According to r²SCAN+rVV10, γ-TeO2 (P212121) has a conventional cell volume of 181.7 Å³ and a number of atoms in the cell of 12.
According to DFT-r2SCAN, ordered Sr0.75Ca0.25 (C2/m) has a conventional cell volume (8 atoms) of 425.5 Å³.
According to r²SCAN+rVV10, SeO2 (selenium(IV) oxide) (Ama2) has a conventional cell volume of 166.9 Å³ and a number of formula units Z of 4.
According to DFT-PBEsol, Br6Ca2KNa (R3) has a conventional cell volume (hexagonal axes) of 971.3 Å³ and a number of formula units Z of 3.
At the DFT-r2SCAN level, Co3SiZr2 (P6_3/mmc) shows a conventional cell volume (Z = 2) of 163.4 Å³.
According to vdW-DF2, CdI3Na (R-3) has a conventional cell volume (hexagonal axes) of 1192 Å³ and a number of formula units Z of 6.
According to DFT (LDA), LiSbSe2 (P3m1) has a conventional cell volume of 109.0 Å³ and a number of formula units Z of 1.
At the BLYP+D3 level, Cd3Ga3Te2SeI3 (P31m) shows a conventional cell volume (Z = 1) of 405.4 Å³ and a volume per atom of 33.79 Å³.
At the rMS-RPBEl level, AgAl (Pm) shows a conventional cell volume of 132.3 Å³, a number of atoms in the cell of 8 and a volume per atom of 16.53 Å³.
At the DFT-r2SCAN level, MoTe7S8O32 (P1) shows a conventional cell volume of 714.2 Å³, a number of atoms in the cell of 48 and a volume per atom of 14.88 Å³.
At the DFT-r2SCAN level, AsIn2Y5 (Cmcm) shows a conventional cell volume (Z = 4) of 885.4 Å³.
According to DFT-r2SCAN, CuFe3S5 (Cc) has a conventional cell volume of 718.6 Å³ and a number of formula units Z of 4.
At the DFT-PBE level, Li4MnN5 (P-3) shows a conventional cell volume of 266.2 Å³, a number of atoms in the cell of 20 and a volume per atom of 13.31 Å³.
According to DFT-HSE06, Na2PtS2 (Immm) has a conventional cell volume (10 atoms) of 200.8 Å³.
At the DFT-HSE06 level, elpasolite Br6Cs2NaY (Fm-3m) shows a conventional cell volume of 1497 Å³ and a number of formula units Z of 4.
At the r²SCAN+rVV10 level, Sn2P2S6 (tin hypothiodiphosphate) (P-31c) shows a conventional cell volume (Z = 2) of 497.2 Å³.
At the DFT (LDA) level, C3GaGeNSi2 (Pm) shows a conventional cell volume of 85.76 Å³ and a number of formula units Z of 1.
At the DFT-PBE level, AgPtAu2 (P-6m2) shows a conventional cell volume (4 atoms) of 68.83 Å³.
At the DFT-PBEsol level, Rb3NbS2Te2 (Fmm2) shows a conventional cell volume of 1195 Å³, a number of atoms in the cell of 32 and a volume per atom of 37.36 Å³.
At the DFT-r2SCAN level, HfSiTe (hafnium silicon telluride) (P4/nmm) shows a conventional cell volume of 136.9 Å³ and a number of formula units Z of 2.
According to DFT-PBEsol, Hf2MoIn (P4/mmm) has a conventional cell volume (Z = 1) of 77.76 Å³.
According to SG4, ordered Ta3Mo0.5W1.5 (Amm2) has a conventional cell volume of 335.4 Å³ and a number of atoms in the cell of 20.
At the DFT-r2SCAN level, CoCs2Mn2S4 (C222) shows a conventional cell volume of 466.6 Å³ and a number of atoms in the cell of 18.
According to PET-MAD-S 1.6 (machine-learned potential), Al2AsB2P3 (P3m1) has a conventional cell volume (Z = 1) of 131.0 Å³ and a volume per atom of 16.37 Å³.